Computed values

| Crystal | Symmetry | Functional | Remark | Result |
|---|---|---|---|---|
| orthorhombic LiTaO₃ | Cmcm | PBEsol | - | volume of the unit cell 283.3 Å³; number of atoms in the cell 20 |
| Rb2CdF6 | Fm-3m | HSE06 | - | volume of the unit cell (36 atoms) 676.6 Å³; volume per atom 18.79 Å³ |
| monoclinic Sc₂FeC₂ | C2/m | SevenNet-l3i5 (machine-learned potential) | - | volume of the unit cell 265.3 Å³; number of atoms in the cell 20 |
| hexagonal SnSiO₄ | P6̄m2 | WC | - | volume of the unit cell 269.6 Å³; number of formula units Z 2; volume per atom 22.46 Å³ |
| Si6O | P-31m | GFN1-xTB (tight binding) | doubtful: it relaxed to a cell whose proportions differ from the given one's by over 8% | volume of the unit cell (Z = 1) 111.6 Å³; volume per atom 15.94 Å³ |
| orthorhombic Sc₃SiSe₂ | Immm | r2SCAN | - | volume of the unit cell (12 atoms) 246.0 Å³ |
| La3Co2Sn7 | Cmmm | r2SCAN+rVV10 | - | volume of the unit cell (24 atoms) 584.9 Å³ |
| monoclinic MgAl₂Te₄ | C2 | r2SCAN | - | volume of the unit cell (14 atoms) 460.4 Å³ |